## HgNiO$_{3}$ [R$\bar{3}$, No. 148]
r2SCAN+U results
E$_{form}$: -0.5 eV/atom

## Sc$_{5}$RuIr$_{4}$ [P4/mmm, No. 123]
r2SCAN results
abs. cross section per particle volume (small sphere in water, 400–700 nm): 21 μm²/μm³
abs. cross section per particle volume (small sphere in water, 700–1350 nm): 3.7 μm²/μm³

## Ba$_{3}$Pd$_{2}$Ga$_{2}$(100) slab [Immm, No. 71], 4.3 Å film
r2SCAN+SOC results
remark: doubtful: it includes the strain energy of another functional's geometry
surface energy γ: 0.6 J/m2

## Mg$_{6}$SnO$_{8}$ [Fm$\bar{3}$m, No. 225], $\mathrm{Mg_{Sn}}$ defect
r2SCAN with HSE06 band edges results
remark: further charges may be stable; The perfect crystal gains by a distortion that a defect or a carrier set off in another calculation, so it is probably unstable at 0 K, and these numbers are for the undistorted form
number of unpaired electrons in the -1 charge state: 1
number of unpaired electrons in the -2 charge state: 0.00

## Al$_{4}$GaNP$_{4}$ [Imm2, No. 44], +1% uniaxial strain along [001]
HSE06@PBE results
calculated energy gap: 1.3 eV

## AgNb$_{3}$S$_{6}$ [P6$_{3}$/mcm, No. 193]
r2SCAN results
principal EFG component V$_{zz}$ at the Ag site: -1.95 ×10²¹ V/m²
quadrupole asymmetry parameter for silver: 0.00
principal EFG component V$_{zz}$ at the S site: -3.30 ×10²¹ V/m²
quadrupole asymmetry parameter for sulfur: 0.84
size of the S NMR quadrupolar coupling C$_{Q}$: 5.54 MHz
highest NQR transition frequency for S: 3.08 MHz

## LaLuO$_{3}$ (lanthanum lutetium oxide) [Pnma, No. 62], +2% uniaxial strain along [100], other dimensions held
PBEsol results
frequency of the lowest Γ-point optical mode (negative values denote imaginary frequencies): 70.64 1/cm
ε$_{∞}$ (isotropic average): 4.762
isotropically averaged refractive index n(λ → ∞): 2.182

## Bi$_{2}$ScInO [P4/mmm, No. 123]
HSE06 results
E$_{form}$: -0.7 eV/atom